Calculated properties

* BiAsO3 (Pc): a fit to the RPA's screening (on r²SCAN's bands) screening parameter μ 1.31 Å⁻¹
* Bi2Mg4O9 (P-3c1): a fit to the RPA's screening (on r²SCAN's bands) screening parameter μ 1.37 Å⁻¹
* β-magnesium silicide: a fit to the RPA's screening (on r²SCAN's bands) screening parameter μ 1.13 Å⁻¹
* ordered KTl2LaSe0.25S2.75 (Pm): a fit to the RPA's screening (on r²SCAN's bands) screening parameter μ 1.16 Å⁻¹
* chalcopyrite CuBSe2 (I-42d): a fit to the RPA's screening (on r²SCAN's bands) screening parameter μ 1.32 Å⁻¹
* KInTe2 (I4/mcm): a fit to the RPA's screening (on r²SCAN's bands) screening parameter μ 1.14 Å⁻¹
* Sb(BO3)(TeO3) (P-1): a fit to the RPA's screening (on r²SCAN's bands) screening parameter μ 1.36 Å⁻¹